We ran r2SCAN+rVV10 shifted to the HSE06 gap on KSc(C2O4)2·2H2O in P6222 and found that its zero-frequency electronic refractive index is 1.54, its high-frequency dielectric constant is 2.38, its refractive index at 589 nm is 1.56, its long-wavelength Δn is 0.023, its birefringence value (Δn) at λ = 589 nm is 0.023 and its Abbe no. is 44.
We ran r2SCAN+rVV10 shifted to the HSE06 gap on C13H10N2O6 in P-1, triclinic and found that its zero-frequency electronic refractive index is 1.83, its high-frequency dielectric constant is 3.35, its refractive index at 589 nm is 1.91, its long-wavelength Δn is 0.549, its birefringence value (Δn) at λ = 589 nm is 0.679 and its Abbe no. is 12.
We ran r2SCAN shifted to the HSE06 gap on AuBiSr2O6 in C2/m, monoclinic and found that its zero-frequency electronic refractive index is 2.16, its high-frequency dielectric constant is 4.66, its refractive index at 589 nm is 2.25, its long-wavelength Δn is 0.244, its birefringence value (Δn) at λ = 589 nm is 0.287 and its Abbe no. is 15.
We ran r2SCAN+rVV10 shifted to the HSE06 gap on Rb2WS4 (rubidium tetrathiotungstate) in Pnma, orthorhombic and found that its zero-frequency electronic refractive index is 2.20, its high-frequency dielectric constant is 4.84, its refractive index at 589 nm is 2.39, its long-wavelength Δn is 0.024, its birefringence value (Δn) at λ = 589 nm is 0.047 and its Abbe no. is 6.9.
We ran r2SCAN shifted to the HSE06 gap on AgBiS2 (silver bismuth disulfide) in R-3m, rhombohedral and found that its zero-frequency electronic refractive index is 3.75, its high-frequency dielectric constant is 14.1, its refractive index at 589 nm is 5.03, its long-wavelength Δn is 0.192, its birefringence value (Δn) at λ = 589 nm is 0.786 and its direct absorption edge (α = 1 μm⁻¹) is 1.85 eV.
We ran r2SCAN shifted to the HSE06 gap on Mo2SmTlO8 in P4/nnc, tetragonal and found that its zero-frequency electronic refractive index is 2.10, its high-frequency dielectric constant is 4.42, its refractive index at 589 nm is 2.16, its long-wavelength Δn is 0.030, its birefringence value (Δn) at λ = 589 nm is 0.035 and its Abbe no. is 25.
We ran r2SCAN+rVV10 shifted to the HSE06 gap on C13H18BrNO2S in P-1, triclinic and found that its zero-frequency electronic refractive index is 1.71, its high-frequency dielectric constant is 2.92, its refractive index at 589 nm is 1.74, its long-wavelength Δn is 0.172, its birefringence value (Δn) at λ = 589 nm is 0.194 and its Abbe no. is 33.
We ran r2SCAN+rVV10 shifted to the HSE06 gap on PuLaRb2Te4 in P2/m, monoclinic and found that its zero-frequency electronic refractive index is 2.36, its high-frequency dielectric constant is 5.56, its refractive index at 589 nm is 2.60, its long-wavelength Δn is 0.194, its birefringence value (Δn) at λ = 589 nm is 0.325 and its direct absorption edge (α = 1 μm⁻¹) is 2.11 eV.
We ran r2SCAN+rVV10 shifted to the HSE06 gap on C12H10Cl2N2Zn in P-1, triclinic and found that its zero-frequency electronic refractive index is 1.92, its high-frequency dielectric constant is 3.67, its refractive index at 589 nm is 2.04, its long-wavelength Δn is 0.198, its birefringence value (Δn) at λ = 589 nm is 0.291 and its Abbe no. is 8.1.
We ran r2SCAN+rVV10 shifted to the HSE06 gap on Zr2NaK3Te6 in C2/m, monoclinic and found that its zero-frequency electronic refractive index is 2.80, its high-frequency dielectric constant is 7.85, its refractive index at 589 nm is 3.56, its long-wavelength Δn is 0.320, its birefringence value (Δn) at λ = 589 nm is 0.270 and its direct absorption edge (α = 1 μm⁻¹) is 1.85 eV.
We ran r2SCAN+rVV10 shifted to the HSE06 gap on Cd2AsCl in Pmma, orthorhombic and found that its zero-frequency electronic refractive index is 2.44, its high-frequency dielectric constant is 5.96, its refractive index at 589 nm is 2.78, its long-wavelength Δn is 0.142, its birefringence value (Δn) at λ = 589 nm is 0.345 and its direct absorption edge (α = 1 μm⁻¹) is 2.17 eV.
When BaTi5O11 (barium pentatitanate) in P21/c, monoclinic is calculated with r2SCAN shifted to the HSE06 gap, the zero-frequency electronic refractive index is 2.23, the high-frequency dielectric constant is 4.99, the refractive index at 589 nm is 2.31, the long-wavelength Δn is 0.060, the birefringence value (Δn) at λ = 589 nm is 0.065 and the Abbe no. is 22.
We ran r2SCAN shifted to the HSE06 gap on Mg3Se2S in Immm, orthorhombic and found that its zero-frequency electronic refractive index is 2.36, its high-frequency dielectric constant is 5.56, its refractive index at 589 nm is 2.46, its long-wavelength Δn is 0.001, its birefringence value (Δn) at λ = 589 nm is 0.002 and its Abbe no. is 19.
When Rb3Y2NpTe6 in C2/m is calculated with r2SCAN+rVV10 shifted to the HSE06 gap, the zero-frequency electronic refractive index is 2.39, the high-frequency dielectric constant is 5.72, the refractive index at 589 nm is 2.65, the long-wavelength Δn is 0.184, the birefringence value (Δn) at λ = 589 nm is 0.374 and the direct absorption edge (α = 1 μm⁻¹) is 2.30 eV.
We ran r2SCAN+rVV10 shifted to the HSE06 gap on C11H9ClN4OS2 in P-1 and found that its zero-frequency electronic refractive index is 1.87, its high-frequency dielectric constant is 3.50, its refractive index at 589 nm is 1.95, its long-wavelength Δn is 0.513, its birefringence value (Δn) at λ = 589 nm is 0.618 and its Abbe no. is 14.
When NbCa7Si2N9 in P21/m, monoclinic is calculated with r2SCAN shifted to the HSE06 gap, the zero-frequency electronic refractive index is 2.26, the high-frequency dielectric constant is 5.10, the refractive index at 589 nm is 2.36, the long-wavelength Δn is 0.062, the birefringence value (Δn) at λ = 589 nm is 0.099 and the Abbe no. is 16.
When ScCuBaTe2Se in Cmcm, orthorhombic is calculated with r2SCAN+rVV10 shifted to the HSE06 gap, the zero-frequency electronic refractive index is 2.92, the high-frequency dielectric constant is 8.52, the refractive index at 589 nm is 3.38, the long-wavelength Δn is 0.139, the birefringence value (Δn) at λ = 589 nm is 0.156 and the direct absorption edge (α = 1 μm⁻¹) is 1.53 eV.
When VF3 (vanadium(III) fluoride) in C2/c, monoclinic is calculated with r2SCAN+U shifted to the HSE06 gap, the zero-frequency electronic refractive index is 1.61, the high-frequency dielectric constant is 2.60, the refractive index at 589 nm is 1.65, the long-wavelength Δn is 0.080, the birefringence value (Δn) at λ = 589 nm is 0.116 and the Abbe no. is 16. In the lab, VF3 (R-3c) shows a refractive index of 1.536 (at 589 nm, middle principal value).
We ran r2SCAN+U shifted to the HSE06 gap on KVO(AsO4) in Pna21 and found that its zero-frequency electronic refractive index is 1.83, its high-frequency dielectric constant is 3.36, its refractive index at 589 nm is 1.88, its long-wavelength Δn is 0.068, its birefringence value (Δn) at λ = 589 nm is 0.084 and its Abbe no. is 20.
We ran r2SCAN shifted to the HSE06 gap on CsKAuF6 in Cm and found that its zero-frequency electronic refractive index is 1.67, its high-frequency dielectric constant is 2.80, its refractive index at 589 nm is 1.72, its long-wavelength Δn is 0.101, its birefringence value (Δn) at λ = 589 nm is 0.149 and its direct absorption edge (α = 1 μm⁻¹) is 2.65 eV.
When Cs2HfBr4Cl2 in C2/m is calculated with r2SCAN+rVV10 shifted to the HSE06 gap, the zero-frequency electronic refractive index is 1.86, the high-frequency dielectric constant is 3.44, the refractive index at 589 nm is 1.90, the long-wavelength Δn is 0.046, the birefringence value (Δn) at λ = 589 nm is 0.055 and the Abbe no. is 26.
We ran r2SCAN shifted to the HSE06 gap on Ba2WO3F4 in Cc and found that its zero-frequency electronic refractive index is 1.77, its high-frequency dielectric constant is 3.12, its refractive index at 589 nm is 1.79, its long-wavelength Δn is 0.055, its birefringence value (Δn) at λ = 589 nm is 0.061 and its Abbe no. is 40.
When IrP2O7 in P-1, triclinic is calculated with r2SCAN shifted to the HSE06 gap, the zero-frequency electronic refractive index is 2.08, the high-frequency dielectric constant is 4.33, the refractive index at 589 nm is 1.58, the long-wavelength Δn is 0.210, the birefringence value (Δn) at λ = 589 nm is 1.528 and the direct absorption edge (α = 1 μm⁻¹) is 1.83 eV.
When HoDyRb2Te4 in P2/m, monoclinic is calculated with r2SCAN+rVV10 shifted to the HSE06 gap, the zero-frequency electronic refractive index is 2.48, the high-frequency dielectric constant is 6.14, the refractive index at 589 nm is 2.77, the long-wavelength Δn is 0.152, the birefringence value (Δn) at λ = 589 nm is 0.275 and the direct absorption edge (α = 1 μm⁻¹) is 2.88 eV.